## Bi$_2$O$_6$S (P2$_1$/c)
HSE06 results
unit cell volume (Z = 4): 577.8 Å³

## Mn$_4$F$_{13}$ (P1)
r2SCAN+rVV10 results
conventional cell volume: 198.9 Å³
number of formula units Z: 1
volume per atom: 11.70 Å³

## ZnCd2Se3 (P3m1)
PET-OMat-S+D3(BJ) (machine-learned potential) results
unit-cell volume (Z = 2): 319.5 Å³
volume per atom: 26.63 Å³

## AgCuSe (Cmcm)
PBEsol results
cell volume (Z = 4): 230.8 Å³
volume per atom: 19.23 Å³

## FeMo$_4$Ti$_5$ (P4/mmm)
EAM (force field) results
cell volume V: 159.8 Å³
number of atoms in the cell: 10
volume per atom: 15.98 Å³

## TiSi$_3$O$_8$ (P2/m)
r2SCAN results
unit cell volume: 101.3 Å³
number of atoms in the cell: 12

## hcp CrH
BLYP results
unit cell volume: 27.88 Å³
number of formula units Z: 2

## InBiO$_4$ (Cmmm)
r2SCAN results
conventional cell volume: 160.3 Å³
number of atoms in the cell: 12

## AlGa$_2$BP$_4$ (Pm)
r2SCAN results
cell volume V (Z = 1): 144.1 Å³

## W$_3$TaS$_7$Se (P3m1)
rev-vdW-DF2 results
cell volume V: 222.9 Å³
number of formula units Z: 1
volume per atom: 18.57 Å³

## Ga$_2$Mn$_2$Ge (P$\bar{3}$m1)
PBEsol results
unit cell volume: 71.94 Å³
number of atoms in the cell: 5

## AgRbS (P6$_3$/mmc)
HSE06 results
unit cell volume: 164.9 Å³
number of atoms in the cell: 6

## FeCo3PtNi3 (P-4m2)
BLYP results
volume of the conventional unit cell: 97.19 Å³
number of formula units Z: 1
volume per atom: 12.15 Å³

## ScAlGaN3 (C2/c)
PBE results
conventional cell volume (24 atoms): 239.5 Å³

## K6Pt2Au(HSO3)(SO3)3Cl4 (P1)
r2SCAN results
unit cell volume: 567.6 Å³
number of atoms in the cell: 30
volume per atom: 18.92 Å³

## Y2ZrN2S2 (I4/mcm)
r2SCAN+rVV10 results
cell volume (Z = 4): 605.4 Å³